DFT results

potassium lanthanum plutonium chloride (KLaPuCl6) in P-31c
functional: r2SCAN+U
electrons per atom (filled shells, K 3p): 5.9
band centre from the valence band top (filled shells, K 3p): -15.54 eV
electrons per atom (filled shells, La 5d): 1.2
band centre from the valence band top (filled shells, La 5d): -5.94 eV
electrons per atom (filled shells, La 4f): 0.2
band centre from the valence band top (filled shells, La 4f): -4.52 eV